{"formula": "ZrSi3C4", "sg": "Amm2, #38", "case": "at the lattice parameters of TiSi3C4", "xc": "DFT-PBEsol", "shear modulus (VRH average) [GPa]": 76.28, "VRH Young's modulus [GPa]": 207.2, "Poisson's ratio (Voigt–Reuss–Hill average)": 0.358, "polycrystalline longitudinal elastic wave velocity vl [km s⁻¹]": 9.036, "transverse acoustic velocity vT in polycrystalline form [km s⁻¹]": 4.248}
{"formula": "K2NbVS4", "sg": "P-6m2", "xc": "SevenNet-0 (machine-learned potential)", "shear modulus (VRH average) [GPa]": 33.39, "VRH Young's modulus [GPa]": 83.82, "elastic modulus C11 [GPa]": 97.32, "elastic modulus C12 [GPa]": 40.18, "elastic modulus C13 [GPa]": 24.83, "elastic modulus C33 [GPa]": 141.7}
{"formula": "TiY3N4", "sg": "Pm, #6", "xc": "PET-OMAD-S (machine-learned potential)", "shear modulus (VRH average) [GPa]": 45.58, "VRH Young's modulus [GPa]": 123.2, "Poisson's ratio (Voigt–Reuss–Hill average)": 0.351, "polycrystalline longitudinal elastic wave velocity vl [km s⁻¹]": 6.297, "transverse acoustic velocity vT in polycrystalline form [km s⁻¹]": 3.017, "θD from elastic constants [K]": 406.3}
{"formula": "ZnHg4Se2Te3", "sg": "I-4m2", "xc": "DFT-PBEsol", "shear modulus (VRH average) [GPa]": 15.30, "VRH Young's modulus [GPa]": 41.41, "elastic modulus C11 [GPa]": 72.72, "elastic modulus C12 [GPa]": 27.44, "elastic modulus C13 [GPa]": 40.99, "elastic modulus C33 [GPa]": 58.89}
{"formula": "Cd3Pt4Hg", "sg": "I4/mmm", "xc": "PET-OMAD-S (machine-learned potential)", "shear modulus (VRH average) [GPa]": 48.24, "VRH Young's modulus [GPa]": 131.6, "elastic modulus C11 [GPa]": 207.0, "elastic modulus C12 [GPa]": 124.4, "elastic modulus C13 [GPa]": 145.4, "elastic modulus C33 [GPa]": 211.2}
{"formula": "InGa4AlAs6", "sg": "P3m1", "xc": "PET-MAD-S 1.6 (machine-learned potential)", "shear modulus (VRH average) [GPa]": 36.78, "VRH Young's modulus [GPa]": 92.29, "elastic modulus C11 [GPa]": 115.5, "elastic modulus C12 [GPa]": 41.94, "elastic modulus C13 [GPa]": 27.77, "elastic modulus C33 [GPa]": 138.8}
{"formula": "ordered CaMgSi0.5Ge2.5", "sg": "Pm, #6", "xc": "PET-OMAD-S (machine-learned potential)", "shear modulus (VRH average) [GPa]": 15.05, "VRH Young's modulus [GPa]": 40.79, "maximum phonon frequency at Γ (simulation cell) [cm^-1]": 353.2, "formation energy referenced to the Pmn21 phases of CaMgSi3 and CaMgGe3 [meV atom⁻¹]": -18.18, "Poisson's ratio (Voigt–Reuss–Hill average)": 0.355, "polycrystalline longitudinal elastic wave velocity vl [km s⁻¹]": 4.279}
{"formula": "Ag6InSn", "sg": "Cmme, #67", "case": "2/2 superlattice", "xc": "PET-OMat-S (machine-learned potential)", "shear modulus (VRH average) [GPa]": 9.43, "VRH Young's modulus [GPa]": 27.10, "Poisson's ratio (Voigt–Reuss–Hill average)": 0.436, "polycrystalline longitudinal elastic wave velocity vl [km s⁻¹]": 2.966, "transverse acoustic velocity vT in polycrystalline form [km s⁻¹]": 0.997, "θD from elastic constants [K]": 125.9}